{"compound": "ZnScInO4", "space_group": "Imma", "method": "r2SCAN", "me* [m_0]": 0.31}
{"compound": "TbPbKCl₆", "space_group": "P3̄1c", "method": "r2SCAN+rVV10", "me* [m_0]": 2.90}
{"compound": "ThFr₂I₆", "space_group": "Fm3̄m", "method": "r2SCAN+rVV10", "me* [m_0]": 4.90}
{"compound": "CB₄Cl₆O", "space_group": "R3m", "system": "+4.5% shear strain between [11-20] and [0001]", "method": "r2SCAN+D3(BJ)", "remark": "doubtful: two programs disagree under rVV10", "me* [m_0]": 2.87}
{"compound": "Zn₂HgSe₃", "space_group": "Cc", "method": "LDA", "me* [m_0]": 0.03}
{"compound": "PdMnAg₂Cl₆", "space_group": "R3", "method": "r2SCAN+U", "me* [m_0]": 1.80}
{"compound": "Cs3Mg2PuCl9", "space_group": "P-3m1", "method": "r2SCAN+rVV10", "me* [m_0]": 0.43}
{"compound": "Au3AlGa2Se6", "space_group": "C2/m", "method": "r2SCAN", "me* [m_0]": 0.13}
{"compound": "AlIn₄As₅", "space_group": "Imm2", "method": "mBEEF", "me* [m_0]": 0.03}
{"compound": "SrThF6", "space_group": "Fm-3m", "method": "HISS", "me* [m_0]": 0.67}
{"compound": "Tl₂SeBr₆", "space_group": "I4/m", "method": "r2SCAN+rVV10", "me* [m_0]": 0.45}
{"compound": "Tl3WBr2Cl6", "space_group": "P-1", "method": "r2SCAN+U+rVV10", "me* [m_0]": 1.40}
{"compound": "LiCaH3", "space_group": "Pm-3m", "method": "PBEsol", "me* [m_0]": 0.46}
{"compound": "Zn₅SeTe₄", "space_group": "I4̄", "method": "r2SCAN", "me* [m_0]": 0.11}
{"compound": "AlCs₃F₆", "space_group": "I4/m", "method": "M06-SX", "me* [m_0]": 0.43}
{"compound": "Al₄PbBaO₈", "space_group": "Imm2", "method": "r2SCAN", "me* [m_0]": 1.30}
{"compound": "Cr₂MnO₄", "space_group": "Pnma", "method": "r2SCAN+U", "me* [m_0]": 2.60}
{"compound": "C₆H₁₂N₂S₄Sn", "space_group": "C2/c", "method": "PBEsol", "me* [m_0]": 2.21}
{"compound": "PbSrNa₂Cl₆", "space_group": "R3", "method": "PBEsol", "me* [m_0]": 1.27}
{"compound": "NaMgBi", "space_group": "P4/nmm", "method": "r2SCAN+rVV10", "me* [m_0]": 0.08}
{"compound": "Ge₄TeSe₃", "space_group": "R3m", "method": "r2SCAN+rVV10", "me* [m_0]": 0.24}
{"compound": "monoclinic AgCNS", "system": "+2.25% shear strain between [100] and [010]", "method": "r2SCAN", "me* [m_0]": 0.69}
{"compound": "GaRb₂BS₄", "space_group": "Fddd", "method": "r2SCAN+rVV10", "me* [m_0]": 0.76}
{"compound": "MoCd₂LiF₈", "space_group": "Cmmm", "method": "r2SCAN+U", "me* [m_0]": 0.58}